DFT results

## Mn2PdO6 [C2/m]
r²SCAN+U+rVV10 results
density-of-states mass m_d* for holes: 3.5 m_0
valence band effective density of states N_v at 300 K: 1.7e+20 per cm³
energy separation to the next valence band of the same spin: 0.10 eV

## Ge2SiAs3 [No. 12]
r²SCAN+rVV10 results
density-of-states mass m_d* for holes: 1.1 m_0
valence band effective density of states N_v at 300 K: 2.9e+19 per cm³
splitting of the top two valence bands: 0.39 eV

## SrTe2F10 [No. 15]
r²SCAN+rVV10 results
density-of-states mass m_d* for holes: 5.4 m_0
valence band effective density of states N_v at 300 K: 3.2e+20 per cm³
splitting of the top two valence bands: 0.00 eV

## HgTaI6 [No. 12]
r²SCAN+rVV10 results
density-of-states mass m_d* for holes: 3.9 m_0
valence band effective density of states N_v at 300 K: 1.9e+20 per cm³
energy separation to the next valence band of the same spin: 0.44 eV

## SrSAt [No. 12]
r²SCAN+rVV10 results
density-of-states mass m_d* for holes: 2.6 m_0
valence band effective density of states N_v at 300 K: 1e+20 per cm³
splitting of the top two valence bands: 0.19 eV